{"formula": "tetragonal B2 Co5 Si1", "sg": "No. 140", "xc": "r²SCAN", "Vzz(Si) [×10²¹ V/m²]": 0.84, "EFG asymmetry parameter η at the Si site": 0.00, "Vzz(B) [×10²¹ V/m²]": 0.30, "EFG asymmetry parameter η at the B site": 0.32, "magnitude of the B quadrupole coupling constant [MHz]": 0.296, "highest B NQR frequency [MHz]": 0.151}
{"formula": "PtAsP", "sg": "P213", "xc": "r2SCAN + spin-orbit coupling", "remark": "The undoped crystal's own electrons and holes change the coefficient by 10 μV/K or more up to 10¹⁸ per cm³ at 900 K, and the second set's often at heavier doping and lower temperature too. Those values hang on the gap, and on giving electrons and holes the same relaxation time. r2SCAN usually makes a gap too narrow. HSE06 gives these bands a gap of 1.10 eV", "relaxation-time-normalized electrical conductivity of the undoped crystal at 600 K [×10¹⁸ per Ω m s]": 0.0050, "relaxation-time-normalized electrical conductivity of the undoped crystal at 900 K [×10¹⁸ per Ω m s]": 0.13}